1. TlPO₄ (space group I4̄, No. 82): DFT-r2SCAN magnetic moment 0.00 Bohr magnetons per atom
2. CuFe(CO₃)₂ (space group R3̄, No. 148): DFT-r2SCAN magnetic moment 0.50 Bohr magnetons per atom
3. YScSn (space group Pnma, No. 62): DFT-r2SCAN magnetic moment 0.61 Bohr magnetons per atom
4. YCr2Ge2 (space group I4/mmm): DFT-PBE magnetic moment 0.00 Bohr magnetons per atom
5. SrNiPt₂Al₂ (space group Cmmm, No. 65): DFT-r2SCAN magnetic moment 0.00 Bohr magnetons per atom
6. cubic BaF₂: DFT-PBE magnetic moment 0.00 Bohr magnetons per atom
7. V2Si2O7 (space group C2/m): DFT-PBE magnetic moment 0.36 Bohr magnetons per atom
8. FeSiS (space group P21/c): DFT-PBE magnetic moment 0.00 Bohr magnetons per atom
9. Na₂Nb₄O₁₁ (space group R3̄c, No. 167): DFT-HSE06 magnetic moment 0.00 Bohr magnetons per atom
10. YScSe₄ (space group P4mm, No. 99): optB86b-vdW magnetic moment 0.00 Bohr magnetons per atom
11. VAsBr, sheet, two layers, turned 180°, As over V: DFT (LDA) magnetic moment 0.16 Bohr magnetons per atom
12. ScPtP (space group P6₃mc, No. 186): r²SCAN+rVV10 magnetic moment 0.00 Bohr magnetons per atom
13. NaCaMn₂O₅ (space group Pmc2₁, No. 26): DFT-r2SCAN magnetic moment 0.11 Bohr magnetons per atom
14. LiBO2 (space group Pc): r²SCANh magnetic moment 0.00 Bohr magnetons per atom
15. Al₂TeO₆ (space group P4₂/mnm, No. 136): r²SCAN+rVV10 magnetic moment 0.00 Bohr magnetons per atom
16. MgNiO₂ (space group C2/m, No. 12): DFT-r2SCAN magnetic moment 0.30 Bohr magnetons per atom
17. Zr₂As (space group C2/m, No. 12): DFT-r2SCAN magnetic moment 0.00 Bohr magnetons per atom
18. LiScPtSi (space group F-43m): DFT-r2SCAN magnetic moment 0.00 Bohr magnetons per atom
19. K₄B₁₀O₁₅(OH)₄ (space group C2/c, No. 15): DFT-r2SCAN magnetic moment 0.00 Bohr magnetons per atom
20. CuCrO₄ (space group C2/c, No. 15): r²SCAN+U magnetic moment 0.00 Bohr magnetons per atom
21. PbNb6S8 (space group P-3): r²SCAN+rVV10 magnetic moment 0.00 Bohr magnetons per atom
22. Na₂ZnSiS₄ (space group C2, No. 5): DFT-r2SCAN magnetic moment 0.00 Bohr magnetons per atom
23. KLiPt3 (space group P-6m2): DFT-PBE magnetic moment 0.12 Bohr magnetons per atom
24. NaTlCa₂S₄ (space group Cmmm, No. 65): r²SCAN+rVV10 magnetic moment 0.00 Bohr magnetons per atom
25. Ba3AsN (space group Pnma): DFT-r2SCAN magnetic moment 0.00 Bohr magnetons per atom
26. Rb₂KScCl₆ (space group Fm3̄m, No. 225): r²SCAN+rVV10 magnetic moment 0.00 Bohr magnetons per atom
27. NiGeSe (space group P2₁3, No. 198): r²SCAN+rVV10 magnetic moment 0.00 Bohr magnetons per atom
28. K₃NaVBr₆ (space group R3̄m, No. 166): r²SCAN+U magnetic moment 0.00 Bohr magnetons per atom
29. TiV₂Fe₃ (space group P3̄m1, No. 164): DFT-PBEsol magnetic moment 0.25 Bohr magnetons per atom
30. NaTlAg₂F₆ (space group P2₁/c, No. 14): r²SCAN+rVV10 magnetic moment 0.00 Bohr magnetons per atom
31. CsTlO₂ (space group R3̄m, No. 166): HSE06+D3 magnetic moment 0.00 Bohr magnetons per atom
32. LuBiHfO₂ (space group I4mm, No. 107): DFT-r2SCAN magnetic moment 0.00 Bohr magnetons per atom